Task: estimate the PBE+U result for monoclinic Na2NiV2F14 [C2/m, monoclinic] (remark: another spin order may be lower).
Answer: net magnetic moment 1.99 μB per formula unit

Task: estimate the r²SCAN+rVV10 result for Y3Pd2Ag3 [Cmcm].
Answer: magnetic moment 0.00 μB per formula unit